DFT results

Q: What does DFT (r2SCAN) give for C on O's site next to Ta on Hf's site in monoclinic HfO2 (P21/c)?
A: The minimum computed energy of the pair at 3.84 Å relative to the pair at its shortest separation (total charge -1) is 0.90 eV, the minimum computed energy of the pair at 4.02 Å relative to the pair at its shortest separation (total charge -1) is 0.91 eV, the minimum computed energy of the pair at 4.24 Å relative to the pair at its shortest separation (total charge -1) is 0.92 eV, the minimum computed energy of the pair at 4.36 Å relative to the pair at its shortest separation (total charge -1) is 0.95 eV, the minimum computed energy of the pair at 4.45 Å relative to the pair at its shortest separation (total charge -1) is 0.90 eV and the minimum computed energy of the pair at 4.49 Å relative to the pair at its shortest separation (total charge -1) is 0.78 eV.

Task: estimate the DFT (r2SCAN) result for the phosphorus–beryllium complex (P(C)–Be(Si)) in 4H-CSi.
Answer: minimum computed energy of the pair at 3.61 Å relative to the pair at its shortest separation (total charge -1) 0.97 eV

Q: What does DFT (r2SCAN) give for the antimony–antimony complex (Sb(Sn)–Sb(Sn)) in cassiterite (O2Sn)?
A: The minimum computed energy of the pair at 4.76 Å relative to the pair at its shortest separation (total charge +2) is -0.12 eV.

Task: estimate the DFT (r2SCAN) result for Al on Zr's site next to N on O's site in monoclinic ZrO2 (P21/c).
Answer: minimum computed energy of the pair at 4.63 Å relative to the pair at its shortest separation (total charge -2) -0.23 eV and minimum computed energy of the pair at 4.94 Å relative to the pair at its shortest separation (total charge -2) -0.17 eV

Task: estimate the DFT (r2SCAN) result for the tin–silicon complex (Sn(In)–Si(In)) in CuAu-type In0.5Ga0.5As (an ordered alloy).
Answer: minimum computed energy of the pair at 5.87 Å relative to the pair at its shortest separation (total charge +2) -0.08 eV and minimum computed energy of the pair at 5.92 Å relative to the pair at its shortest separation (total charge +2) -0.07 eV

Q: What does DFT (r2SCAN) give for O on S's site next to a vacancy of S in 2H-MoS2 (P63/mmc)?
A: The minimum computed energy of the pair at 4.44 Å relative to the pair at its shortest separation (total charge 0) is 0.18 eV and the minimum computed energy of the pair at 4.77 Å relative to the pair at its shortest separation (total charge 0) is 0.10 eV.

Q: What does DFT (r2SCAN) give for the sodium–aluminum complex (Na(Mg)–Al(Mg)) in rock-salt MgO?
A: The minimum computed energy of the pair at 4.21 Å relative to the pair at its shortest separation (total charge 0) is -0.13 eV.

Q: What does DFT (r2SCAN) give for the sulfur–calcium complex (S(N)–Ca(Al)) in w-AlN?
A: The minimum computed energy of the pair at 3.08 Å relative to the pair at its shortest separation (total charge 0) is -0.56 eV, the minimum computed energy of the pair at 3.64 Å relative to the pair at its shortest separation (total charge 0) is -0.18 eV and the minimum computed energy of the pair at 4.37 Å relative to the pair at its shortest separation (total charge 0) is 0.07 eV.

Task: estimate the DFT (r2SCAN) result for Al on Si's site next to N on O's site in α-quartz SiO2 (P3221).
Answer: minimum computed energy of the pair at 3.53 Å relative to the pair at its shortest separation (total charge -2) -1.13 eV and minimum computed energy of the pair at 3.62 Å relative to the pair at its shortest separation (total charge -2) -1.28 eV